Calculated properties

Formula, Symmetry, Method, r2SCAN-based critical temperature within the isotropic Migdal–Eliashberg formalism [K]
monoclinic Ti2Nb3MoC6, No. 12, isotropic Eliashberg theory in r2SCAN, 14.9